- cubic VCrFe2 (F-43m): PBEsol+DMFT maximum dynamically screened moment of a d shell in the paramagnetic state 1.351 μ_B, largest instantaneous d-shell moment m_inst 2.138 μ_B
- Ca2CrTaO6 (P21/c): r²SCAN+U average spin moment per Cr atom including induced moments 3 μ_B
- cubic RuAu7 (Fm-3m): DFT-PBEsol electronic density of states near the Fermi level (within about 0.2 eV) 0.861 states/eV per atom
- tetragonal RbK2RuO4 (I-4): DFT-r2SCAN antiferromagnetic transition temperature 2.8 K, mean-field transition temperature TMF 7.2 K, paramagnetic Curie–Weiss temperature -13 K, bandwidth of spin-wave excitations 5.0 meV, maximum magnon velocity 3.3 km/s
- hexagonal CaP (P-62m), electrons in the conduction band: HSE06 + SOC 600 K Seebeck coefficient when doped to 1e+18 carriers per cubic centimeter -597 uV/K, 600 K Seebeck coefficient when doped to 1e+19 carriers per cubic centimeter -401 uV/K, 600 K Seebeck coefficient when doped to 1e+20 carriers per cubic centimeter -225 uV/K, 600 K Seebeck coefficient when doped to 1e+21 carriers per cubic centimeter -103 uV/K
- La2Ni4GaAs3 (P-4m2): DFT-r2SCAN average Bader charge of La 1.54 e, average Bader charge of Ni -0.23 e, average Bader charge of Ga 0.06 e, average Bader charge of As -0.74 e
- SiPF7 (P213), element: P: BSE on r²SCAN Bethe-Salpeter exciton binding energy Eb of the first P 1s absorption peak 7.2 eV, phosphorus K-edge XANES linear dichroic signal 0.00 Mb
- YSc6InN8 (Cmmm): DFT-r2SCAN lowest optical phonon frequency at Γ (imaginary shown as negative) 132.7 cm⁻¹, average lattice thermal conductivity at 300 K 10.92 W/m-K, average lattice thermal conductivity of the isotopically pure crystal at 300 K 10.92 W/m-K
- tetragonal Mg2PtRhCu4 (I4/mmm): rMS-RPBEl volume 13.5 A^3/atom
- triclinic C16H12ClFN2 (P-1): r²SCAN+rVV10 me* 5.50 m_e
- monoclinic CuPdF4 (Pc): DFT-r2SCAN upper-bound estimate of the polarization reversal barrier Eb 391 meV atom⁻¹, potential-well depth of the polar phase (upper limit) -20.6 meV atom⁻¹, upper limit on the intrinsic ferroelectric switching field Esw 305 MV/cm, energy of the nonpolar reference structure relative to the polar phase -20.6 meV atom⁻¹
- orthorhombic BaPdSe2 (Cmcm): r²SCAN+rVV10 elastic modulus c44 12.4 GPa, elastic modulus c55 16.1 GPa, elastic modulus c66 27.5 GPa